Simulation summary

ScCuAl2 [Cmcm] / r2SCAN / volume of the unit cell (16 atoms) 260.3 Å³
cubic CaAuBi / r2SCAN+rVV10 / unit cell volume 323.8 Å³ / number of formula units Z 4
Bi15Sc16TaS48 [#146] / HSEsol / cell volume V (hexagonal axes, 240 atoms) 5518 Å³
K2YIO6 [Fm-3m] / PBE / unit cell volume (40 atoms) 574.8 Å³
molybdenum monoarsenide [#63] / mBEEF / unit cell volume (8 atoms) 129.1 Å³ / volume per atom 16.13 Å³
AgTe2 [Pa-3] / r2SCAN / conventional cell volume 345.2 Å³ / number of atoms in the cell 12 / volume per atom 28.77 Å³
Sc3HfZn4 [P4/mmm] / BLYP / volume of the conventional unit cell (Z = 1) 154.2 Å³ / volume per atom 19.28 Å³
K4ZnPAs [#160] / MACE-MPA-0 (machine-learned potential) / cell volume V (hexagonal axes) 750.3 Å³ / number of formula units Z 3
NaPrS2 [R-3m] / r2SCAN / unit cell volume (hexagonal axes) 299.0 Å³ / number of formula units Z 3
Fe4CoRh [#216] / MS-B86bl / unit cell volume 288.3 Å³ / number of formula units Z 4
KBaNbS4 [#62] / r2SCAN+rVV10 / volume of the conventional unit cell 799.1 Å³ / number of atoms in the cell 28
Ra2SrTeO6 [Fm-3m] / r2SCAN / volume of the conventional unit cell (40 atoms) 657.2 Å³ / volume per atom 16.43 Å³